Calculated properties

r-BN [R3m] by LDA => volume of the conventional unit cell (hexagonal axes, Z = 3) 50.97 Å³
A15 V3Pb by PBEsol => unit cell volume 121.8 Å³, number of formula units Z 2, volume per atom 15.22 Å³
orthorhombic calcium cobalt copper oxide Ca2CoCuO4 [Cmmm, #65] by PET-OMat-S (machine-learned potential) => cell volume V 198.0 Å³, number of formula units Z 2
Co2FeGa [Fm-3m] by MS2 => volume of the conventional unit cell (Z = 4) 181.0 Å³
La2Cu3Al5 [Ibam] by r2SCAN => unit cell volume (Z = 4) 768.0 Å³
LiGe2P3 [Cc] by r2SCAN => unit cell volume (Z = 4) 484.7 Å³
orthorhombic lutetium nickel germanide LuNiGe3 [Cmmm, #65] by r2SCAN => unit-cell volume 346.4 Å³, number of atoms in the cell 20, volume per atom 17.32 Å³
Sc2GaF9 [P-3m1] by PBEsol => unit cell volume 183.1 Å³, number of atoms in the cell 12
triclinic barium gallium tin selenide BaGa2SnSe6 [P1, #1] by PBEsol => cell volume V 543.6 Å³, number of atoms in the cell 20
beta-BaZn2As2 [I4/mmm, #139] by r²SCAN+rVV10 => volume of the conventional unit cell 226.5 Å³, number of formula units Z 2, volume per atom 22.65 Å³
rhombohedral YGaCO [R-3m, #166] by PBEsol => cell volume (hexagonal axes, 24 atoms) 322.5 Å³
Ca4AsSe2Cl [I4/mmm] by BLYP => unit cell volume (16 atoms) 441.2 Å³, volume per atom 27.57 Å³
orthorhombic ordered W0.5Mo0.5 [Cmmm, #65] by LAK => cell volume 64.96 Å³, number of atoms in the cell 4
orthorhombic titanium niobium sulfide TiNbS4 [Cmmm, #65] by MACE-MPA-0 (machine-learned potential) => volume of the conventional unit cell (Z = 2) 241.1 Å³, volume per atom 20.09 Å³
tetragonal Li2ClBr [P-4m2, #115] by PBEsol => conventional cell volume 88.90 Å³, number of formula units Z 1
trigonal manganese zinc selenide MnZnSe2 [P3m1, #156] by AM05 => cell volume V 97.29 Å³, number of atoms in the cell 4, volume per atom 24.32 Å³
tetragonal hafnium tungsten vanadium oxide HfW2VO8 [P-4m2, #115] by PBEsol (remark: doubtful) => conventional cell volume (Z = 1) 138.2 Å³
orthorhombic triiron nitride [C2221, #20] by r2SCAN => volume of the conventional unit cell (Z = 4) 167.5 Å³
monoclinic calcium aluminum germanide Ca3Al2Ge2 [C2/m, #12] by r2SCAN => unit cell volume (14 atoms) 350.8 Å³
orthorhombic Ba3Ag3Cd2GaGe6 [F222, #22] by r2SCAN => cell volume 1414 Å³, number of atoms in the cell 60, volume per atom 23.56 Å³
tetragonal Eu-Pb compound EuPb3 [P4/mmm, #123] by r2SCAN => unit cell volume (4 atoms) 118.9 Å³
Ni3(BO3)2 [Pnnm] by r²SCAN0 => unit cell volume 197.1 Å³, number of atoms in the cell 22
δ-Ni2Al3 by PET-OMat-S (machine-learned potential) => cell volume V 69.02 Å³, number of atoms in the cell 5
NaCl-type ThGe by PBEsol => unit cell volume 217.4 Å³, number of formula units Z 4